Tb$_4$Pt$_3$Cu [Pm], neutral Cu vacancy defect, Cu-rich by r²SCAN => formation enthalpy 0.8 eV
YNiCu [Pmma], neutral Y on the Cu site, 24-atom supercell, elemental reference states by LDA (remark: doubtful: it includes the strain energy of another functional's geometry) => formation enthalpy 0.8 eV
In5N2As2Sb [Cm], neutral In vacancy (site 1 of 5), 30-atom cell, from the pure elements by r²SCAN (remark: doubtful: it includes the strain energy of another functional's geometry) => formation enthalpy 2.8 eV
GdAlO$_3$ [Imma], neutral O vacancy defect (5-fold site), 40-atom supercell, elemental reference states by r²SCAN => formation enthalpy 6.9 eV
CaV$_2$O$_4$ [P2$_1$/c], neutral Ca vacancy defect, Ca-rich by r2SCAN+U => formation enthalpy 4.5 eV
AgSbF$_6$ [Ia$\bar{3}$], neutral Ag vacancy defect, Ag-rich by r²SCAN => formation enthalpy 1.7 eV
La$_2$Rh$_3$AuGa$_4$ [P$\bar{4}$m2], neutral H interstitial, 30-atom supercell, elemental reference states by PET-OMAD-S (machine-learned potential) (remark: doubtful: it relaxed to a cell whose proportions differ from the given one's by over 8%) => formation enthalpy -0.3 eV
Ga$_2$Al$_2$BAs$_5$ [R3m], neutral B on the Ga site (site 1 of 2), 40-atom supercell, elemental reference states by r2SCAN+D3(BJ) (remark: doubtful: it includes the strain energy of another functional's geometry) => formation enthalpy 1.7 eV
TaAl [P63/mmc], neutral Ta vacancy, 36-atom cell, Ta-rich by r²SCAN => formation enthalpy 3.6 eV
α-BiTaO$_4$, neutral Bi vacancy defect, Bi-rich by r²SCAN => formation enthalpy 7.0 eV
Sb$_4$SeTe$_5$ [Imm2], neutral Sb vacancy defect (site 2 of 4), 30-atom supercell, elemental reference states by PBEsol => formation enthalpy -0.4 eV
CsNaPb2Br6 [R3], neutral Na interstitial, 30-atom cell, from the pure elements by r²SCAN => formation enthalpy -0.4 eV
Ni$_9$ZnSi$_2$ [P4/mmm], neutral Zn on the Si site, 48-atom supercell, elemental reference states by PET-OMat-S (machine-learned potential) => formation enthalpy 1.4 eV
Ta$_2$WMoC$_4$ [P3m1], neutral Ta on the W site, 32-atom supercell, elemental reference states by PBEsol => formation enthalpy 0.1 eV
β-MoTe$_2$, neutral Mo vacancy defect, Wyckoff 2e, x = 0.18, y = 0.25, z = 0.49, molybdenum-rich growth conditions by r2SCAN+rVV10 => formation enthalpy 2.6 eV
MgMoF$_5$ [C2/c], neutral Mg on the Mo site, 28-atom supercell, elemental reference states by PBEsol (remark: not the ground state) => formation enthalpy -5.4 eV